Q: What does r2SCAN, quasi-harmonic to first order, at constant pressure, with the electrons' part, if any give for coesite (SiO2) (C2/c)?
A: The r2SCAN-calculated heat capacity Cp at 300 K is 44.1 J/(mol K).
When SiO2 (C2/c) is measured, the heat capacity is 10.75 cal/(mol K) (coesite, 298 K).

Q: What does r2SCAN, quasi-harmonic to first order, at constant pressure, with the electrons' part, if any give for LiNbO3-type PbZnO3?
A: The r2SCAN-calculated heat capacity Cp at 300 K is 104.5 J/(mol K).

Q: What does r2SCAN, quasi-harmonic to first order, at constant pressure, with the electrons' part, if any give for MgNi2Ge (Fm-3m, #225)?
A: The r2SCAN-calculated heat capacity Cp at 300 K is 98.8 J/(mol K).

Q: What does r2SCAN, quasi-harmonic to first order, at constant pressure, with the electrons' part, if any give for La6Ni6P17 (I-43m)?
A: The r2SCAN-calculated heat capacity Cp at 300 K is 650 J/(mol K).

Q: What does r2SCAN, quasi-harmonic to first order, at constant pressure, with the electrons' part, if any give for La3V2N6 (I4/mmm)?
A: The r2SCAN-calculated heat capacity Cp at 300 K is 224 J/(mol K).

Task: estimate the r2SCAN, quasi-harmonic to first order, at constant pressure, with the electrons' part, if any result for zinc-blende ZnS (F-43m, #216).
Answer: r2SCAN-calculated heat capacity Cp at 300 K 45.2 J/(mol K)
Measurements on it find a heat capacity of 45.8 J/(mol K) (cubic, 300 K).

Q: What does r2SCAN, quasi-harmonic to first order, at constant pressure, with the electrons' part, if any give for Ca6TiO8 (Fm-3m)?
A: The r2SCAN-calculated heat capacity Cp at 300 K is 309 J/(mol K).

Task: estimate the r2SCAN, quasi-harmonic to first order, at constant pressure, with the electrons' part, if any result for WBeB (P63/mmc, #194).
Answer: r2SCAN-calculated heat capacity Cp at 300 K 50.1 J/(mol K)

Q: What does r2SCAN+rVV10, quasi-harmonic to first order, at constant pressure, with the electrons' part, if any give for CaTh3N4 (Pm-3m, #221)?
A: The r2SCAN-calculated heat capacity Cp at 300 K is 179.2 J/(mol K).

Task: estimate the r2SCAN, quasi-harmonic to first order, at constant pressure, with the electrons' part, if any result for Li6BeO4 (P42/nmc).
Answer: r2SCAN-calculated heat capacity Cp at 300 K 187 J/(mol K)

Task: estimate the r2SCAN, quasi-harmonic to first order, at constant pressure, with the electrons' part, if any result for ordered Mo2Ga0.5Al0.5C (P-6m2, #187).
Answer: r2SCAN-calculated heat capacity Cp at 300 K 85.6 J/(mol K)

Task: estimate the r2SCAN, quasi-harmonic to first order, at constant pressure, with the electrons' part, if any result for Ni3Cu (Pm-3m).
Answer: r2SCAN-calculated heat capacity Cp at 300 K 96.8 J/(mol K)

Task: estimate the r2SCAN, quasi-harmonic to first order, at constant pressure, with the electrons' part, if any result for YRu3B2 (P6/mmm, #191).
Answer: r2SCAN-calculated heat capacity Cp at 300 K 132.0 J/(mol K)

Task: estimate the r2SCAN, quasi-harmonic to first order, at constant pressure, with the electrons' part, if any result for Sc2HfN3 (I4/mmm).
Answer: r2SCAN-calculated heat capacity Cp at 300 K 116.4 J/(mol K)

Q: What does r2SCAN, quasi-harmonic to first order, at constant pressure, with the electrons' part, if any give for Ge2SiO6 (Ibam, #72)?
A: The r2SCAN-calculated heat capacity Cp at 300 K is 148.5 J/(mol K).

Q: What does r2SCAN, quasi-harmonic to first order, at constant pressure, with the electrons' part, if any give for ordered Hf0.25Zr0.75N (P-3m1, #164)?
A: The r2SCAN-calculated heat capacity Cp at 300 K is 39.2 J/(mol K).

Q: What does r2SCAN, quasi-harmonic to first order, at constant pressure, with the electrons' part, if any give for ordered Mg0.625Zn0.375O (P4/mmm, #123)?
A: The r2SCAN-calculated heat capacity Cp at 300 K is 40.0 J/(mol K).

Q: What does r2SCAN, quasi-harmonic to first order, at constant pressure, with the electrons' part, if any give for NdAlO3 (R-3c)?
A: The r2SCAN-calculated heat capacity Cp at 300 K is 93.0 J/(mol K).

Q: What does r2SCAN, quasi-harmonic to first order, at constant pressure, with the electrons' part, if any give for CaIrSi3 (I4mm, #107)?
A: The r2SCAN-calculated heat capacity Cp at 300 K is 115.0 J/(mol K).

Q: What does r2SCAN, quasi-harmonic to first order, at constant pressure, with the electrons' part, if any give for ZrTi2N (Cmmm, #65)?
A: The r2SCAN-calculated heat capacity Cp at 300 K is 84.0 J/(mol K).

Task: estimate the r2SCAN, quasi-harmonic to first order, at constant pressure, with the electrons' part, if any result for WGeAs (C2/m, #12).
Answer: r2SCAN-calculated heat capacity Cp at 300 K 70.5 J/(mol K)

Q: What does r2SCAN, quasi-harmonic to first order, at constant pressure, with the electrons' part, if any give for LiTa3B8 (P6/mmm)?
A: The r2SCAN-calculated heat capacity Cp at 300 K is 197 J/(mol K).

Task: estimate the r2SCAN, quasi-harmonic to first order, at constant pressure, with the electrons' part, if any result for RhAs2 (P21/c, #14).
Answer: r2SCAN-calculated heat capacity Cp at 300 K 69.6 J/(mol K)

Task: estimate the r2SCAN+rVV10, quasi-harmonic to first order, at constant pressure, with the electrons' part, if any result for Bi2O(SeO3)(SeO4) (C2/c, #15).
Answer: r2SCAN-calculated heat capacity Cp at 300 K 238 J/(mol K)